{"formula": "CuZr7O16", "sg": "P1, #1", "xc": "r²SCAN", "net moment per formula unit [μB]": 0.00}
{"formula": "CsAuICl2", "sg": "I4/mmm", "xc": "r2SCAN+rVV10", "net moment per formula unit [μB]": 0.00}
{"formula": "Zn3Ga2Te6", "sg": "C2, #5", "xc": "r²SCAN", "net moment per formula unit [μB]": 0.00}
{"formula": "Na20Ag3InGe8Se28", "sg": "P1", "xc": "HSEsol", "net moment per formula unit [μB]": 0.00}
{"formula": "Ti2Ni9Rh", "sg": "P4/mmm, #123", "xc": "r²SCAN", "net moment per formula unit [μB]": 0.00}
{"formula": "Ti4Ga2CN", "sg": "P-3m1, #164", "xc": "r²SCAN", "net moment per formula unit [μB]": 0.00}
{"formula": "CuVMoO5(TeO3)", "sg": "P21/c, #14", "xc": "r²SCAN", "net moment per formula unit [μB]": 0.00}
{"formula": "GdFe2Si2", "sg": "I4/mmm", "xc": "mBEEF", "net moment per formula unit [μB]": 1.37}
{"formula": "NdIrInGa4", "sg": "P4/mmm", "xc": "PBEsol", "remark": "another spin order may be lower", "net moment per formula unit [μB]": 3.28}
{"formula": "ScSb3Se6", "sg": "P21/m, #11", "xc": "r2SCAN+rVV10", "net moment per formula unit [μB]": 0.00}
{"formula": "RbCrF5", "sg": "P1, #1", "xc": "PBE+U", "net moment per formula unit [μB]": 0.00}
{"formula": "CdAs2", "sg": "I4122, #98", "xc": "r²SCAN", "net moment per formula unit [μB]": 0.00}
{"formula": "K2Cu(CO3)2", "sg": "Fdd2, #43", "xc": "r2SCAN+U", "net moment per formula unit [μB]": 1.00}
{"formula": "Y3RuGe2", "sg": "Pnma, #62", "xc": "r²SCAN", "net moment per formula unit [μB]": 0.00}
{"formula": "CrMn2Co", "sg": "Fm-3m, #225", "xc": "PBEsol", "remark": "doubtful", "net moment per formula unit [μB]": 4.81}
{"formula": "BeCdSn2As4", "sg": "I-42m, #121", "xc": "r2SCAN+rVV10", "net moment per formula unit [μB]": 0.00}